Fe3Co4Zn (No. 123)
functional: r2SCAN
reflectance (450 nm): 55 %
reflectance (550 nm): 57 %
reflectance (633 nm): 59 %
reflectance (650 nm): 59 %

Hf3AlO (Cmcm)
functional: r2SCAN
reflectance (450 nm): 46 %
reflectance (550 nm): 49 %
reflectance (633 nm): 47 %
reflectance (650 nm): 48 %

Y4Sb2AsS (No. 10)
functional: r2SCAN+rVV10
reflectance (450 nm): 34 %
reflectance (550 nm): 33 %
reflectance (633 nm): 34 %
reflectance (650 nm): 34 %

Y2RhIrZn (No. 44)
functional: r2SCAN
reflectance (450 nm): 45 %
reflectance (550 nm): 45 %
reflectance (633 nm): 49 %
reflectance (650 nm): 49 %

HfZrO (No. 14)
functional: r2SCAN
reflectance (450 nm): 47 %
reflectance (550 nm): 46 %
reflectance (633 nm): 46 %
reflectance (650 nm): 47 %

Ca3Pt2Zn2P4 (No. 164)
functional: r2SCAN
reflectance (450 nm): 29 %
reflectance (550 nm): 26 %
reflectance (633 nm): 47 %
reflectance (650 nm): 48 %

Sr2PtZn6 (No. 164)
functional: r2SCAN
reflectance (450 nm): 66 %
reflectance (550 nm): 70 %
reflectance (633 nm): 70 %
reflectance (650 nm): 71 %

Pt2VAl (No. 123)
functional: r2SCAN
reflectance (450 nm): 56 %
reflectance (550 nm): 54 %
reflectance (633 nm): 53 %
reflectance (650 nm): 53 %

V6MoAl (Amm2)
functional: r2SCAN
reflectance (450 nm): 55 %
reflectance (550 nm): 54 %
reflectance (633 nm): 60 %
reflectance (650 nm): 60 %

Ca4IrSn8 (No. 25)
functional: r2SCAN
reflectance (450 nm): 53 %
reflectance (550 nm): 60 %
reflectance (633 nm): 67 %
reflectance (650 nm): 68 %

YZr2Ga6 (P6/mmm)
functional: r2SCAN
reflectance (450 nm): 45 %
reflectance (550 nm): 50 %
reflectance (633 nm): 53 %
reflectance (650 nm): 53 %

Pd8GaGe2 (C2/m)
functional: r2SCAN
reflectance (450 nm): 52 %
reflectance (550 nm): 55 %
reflectance (633 nm): 57 %
reflectance (650 nm): 56 %

ScMgCuGa (No. 216)
functional: r2SCAN
reflectance (450 nm): 39 %
reflectance (550 nm): 42 %
reflectance (633 nm): 51 %
reflectance (650 nm): 54 %

Sr3Pd4Zn4 (No. 217)
functional: r2SCAN
reflectance (450 nm): 46 %
reflectance (550 nm): 50 %
reflectance (633 nm): 60 %
reflectance (650 nm): 62 %

LaNi2GeP (No. 129)
functional: r2SCAN
reflectance (450 nm): 39 %
reflectance (550 nm): 45 %
reflectance (633 nm): 42 %
reflectance (650 nm): 42 %

Sr2PdAu (No. 11)
functional: r2SCAN
reflectance (450 nm): 44 %
reflectance (550 nm): 48 %
reflectance (633 nm): 53 %
reflectance (650 nm): 53 %